HSE06 predicts that Al4CuNi2Pt (space group P4mm, no. 99) has a lowest optical phonon at the zone centre (negative if imaginary) of 74.39 cm⁻¹.
r²SCAN+U+rVV10 gives CoYCsCl6 (space group C2, no. 5) a band centre from the valence band top (filled shells, Cl 3p) of -1.48 eV.
r²SCAN gives Mg4PtAg (space group C2/m) an absorption of a small sphere in water (400 to 700 nm) of 17 μm²/μm³ and an absorption of a small sphere in water (700 to 1350 nm) of 3.5 μm²/μm³.
EAM (force field) gives TaPt3Ni (space group C2/c) a volume of 15 Å³ per atom.
PBEsol gives Zn2CuAg (space group I4/mmm, no. 139) a bulk modulus of 124 GPa.
r²SCAN gives PuPt2 (space group Fd-3m) a plasma frequency of 3.33 eV, a rms Fermi velocity of 3.00 ×10⁵ m/s, a resistivity times mean free path of 16.5 ×10⁻¹⁶ Ω m² and a spin polarisation of current of -21 %.
r²SCAN predicts that Y2TiPt2In3 (space group Amm2) (remark: metallic, and in good metals electrons carry most of the heat) has a bulk over shear modulus of 2.29, a longitudinal sound speed of 4.08 km/s, a transverse sound speed of 2.15 km/s, a mean sound speed of 2.40 km/s, a Debye temperature of 257 K and a minimum lattice thermal conductivity of 0.60 W/(m K).
r²SCAN with HSE06 band edges gives the S self-interstitial (S(i)) in Cu3Ag3P2S8 (space group P1, no. 1) (in the growth that favours it most) a formation energy with Fermi level at valence band top (charge 0) of 1.70 eV, a formation energy with Fermi level at valence band top (charge -1) of 3.66 eV and a formation energy with Fermi level at valence band top (charge -2) of 5.49 eV.
Stillinger-Weber (force field) predicts that ordered CdSe0.5Te0.5 (space group P3m1, no. 156) has a volume of 31 Å³ per atom.
r²SCAN shifted to the HSE06 gap gives ZnCuGe2O6 (space group C2/c, no. 15) a refractive index at 589 nm (along b) of 1.85, a refractive index at 589 nm (at 25° from a) of 1.85 and a refractive index at 589 nm (at 39° from c) of 1.90.
rev-vdW-DF2 predicts that BiSbSe2Te (space group R-3m, no. 166) has a hole mass (harmonic mean over directions) of 0.193 m_e.
HSE06 gives Ba on Hf's site next to Zr on Hf's site in monoclinic HfO2 (space group P21/c) (remark: the host may rearrange around Ba_Hf–Zr_Hf(+1); a lower state of Ba_Hf–Zr_Hf(+1) may be missing; the host may rearrange around Ba_Hf–Zr_Hf(0)) a transition level above valence band (+1/0) of 0.65 eV and a transition level below conduction band (+1/0) of 5.03 eV.
PBEsol+DMFT predicts that ordered Nb3Mo0.25W0.75 (space group I4/mmm, no. 139) (+0.5% biaxial strain in the (001) plane) has a largest lasting moment of a d shell in the paramagnet of 0.137 μB, a largest instantaneous moment of a d shell of 1.767 μB and a mass enhancement of the quasiparticles of 1.090.
r²SCAN predicts that Cr3CN (space group Cmcm, no. 63) has a bulk modulus of 180 GPa.
r²SCAN predicts that ordered Sn0.5Ge0.5O2 (space group I-4m2, no. 119) has a volume of 12 Å³ per atom.
PBEsol gives BaSr3Mg4 (space group Im-3m) an energy of formation of -0.1 eV per atom.
r²SCAN shifted to the HSE06 gap gives CsLiSO3·2H2O (space group Cm) a refractive index at 589 nm (at 37° from c) of 1.56, a refractive index at 589 nm (at 18° from a) of 1.59 and a refractive index at 589 nm (along b) of 1.60.
PBEsol predicts that 33R-SiC (space group R3m) (+2.4% biaxial strain in the (10-10) plane, other dimensions held) has a hole mass (harmonic mean over directions) of 0.650 m_e, an energy relative to the unstrained cell of 20.32 meV/atom and a mean in-plane stress, positive in tension of 12.55 GPa. Measurements on unstrained SiC (4H, P63mc) find a hole mass of 1 m_e (300 K).
PBEsol predicts that MgGeO3 (space group Pbca, no. 61) (-2.25% biaxial strain in the (001) plane, other dimensions held) has a hole mass (harmonic mean over directions) of 5.775 m_e, an energy relative to the unstrained cell of 10.47 meV/atom and a mean in-plane stress, positive in tension of -6.918 GPa.
r²SCAN+U and HSE06 predicts that MoPO4F (space group C2/m, no. 12) has a highest polar longitudinal frequency of 1238 cm-1.
SevenNet-0 (machine-learned potential) gives Cu2BeSiSe4 (space group Pmm2, no. 25) an energy relative to the I-42m order of 18.93 meV/atom.
r²SCAN+rVV10 gives glassy Te0.56Sb0.44 (remark: a learned potential made the glass) a density of 5.899 g/cm³, a Young's modulus of 21.234 GPa, a mean coordination of 2.640, a mean bond length of 2.898 Å and a formation energy of 0.015 eV/atom.
HSE06 with spin–orbit coupling predicts that the CdSSe (43.75% Se)/Zn0.1875Mg0.8125S0.625Te0.375 interface grown on InP(001) has an electron barrier from the first layer into the second of 1.393 eV, a hole barrier from the first layer into the second of -0.411 eV, a computed first layer's gap of 1.697 eV and a computed second layer's gap of 2.679 eV.
PBEsol gives Sr substituting for Cs in Cs2PdI2Cl4 (space group I4/mmm) (1 in 8) a substitution energy of -1.7 eV.
r²SCAN+rVV10 gives I4/mcm Fe2B(101) on Fm-3m Au(111) a work of separation of 2.90 J/m², a shortest distance across of 2.25 Å and a contact potential of -1.02 eV.
r²SCAN predicts that IrPdBaO6 (space group P312, no. 149) has a nearest neighbours (Ir–O) of 1.93 Å, a nearest neighbours (Pd–O) of 2.00 Å and a nearest neighbours (Ba–O) of 2.66 Å.
HSE06 gives Zn3LuP3 (space group P63/mmc, no. 194) a volume of 19 Å³ per atom.
PBEsol predicts that ordered Rb0.2Cs0.6K0.2F (space group Cm, no. 8) has a mean electronic relative permittivity of 2.317 and a long-wavelength refractive index (mean over directions) of 1.522.
r²SCAN+U predicts that FeP4O12 (space group C2/c, no. 15) has a net moment of 0.0 μB per atom.
r²SCAN gives a MgS(01-12) slab (space group R3m, no. 160) (top layer a half-occupied layer of Mg, then S, Mg, S and Mg, from the bulk band edges) a surface ionization energy of 7.3 eV.
r²SCAN+rVV10 gives Ag4SO4Te (space group P213, no. 198) a shear modulus of 17 GPa and a Young's modulus of 46 GPa.
r²SCAN+rVV10 gives UTl2NaSe4 (space group P2/m, no. 10) an electrons per atom (filled shells, Tl 6s) of 1.9, a band centre from the valence band top (filled shells, Tl 6s) of -4.45 eV, an electrons per atom (filled shells, Tl 6p) of 1.0, an electrons per atom (filled shells, U 6d) of 2.6, an electrons per atom (filled shells, U 5f) of 2.8 and a band centre from the valence band top (filled shells, U 5f) of -0.96 eV.